Calculated properties

Calculations on hexagonal HfZrBiAs (P63mc) with r²SCAN yield a volume of the unit cell of 182.2 Å³ and a number of atoms in the cell of 8.

Calculations on HfTa3SiC2 (Cmcm) with HSE03 yield a volume of the unit cell (Z = 4) of 387.2 Å³ and a volume per atom of 13.83 Å³.

Calculations on monoclinic SrHf2CoP4 (P21/m) with r²SCAN yield a volume of the unit cell (Z = 2) of 316.2 Å³ and a volume per atom of 19.76 Å³.

With r2SCAN+rVV10, we obtain for tetragonal CuZn2GaTe4 (I-4) a volume of the unit cell (Z = 2) of 440.0 Å³ and a volume per atom of 27.50 Å³.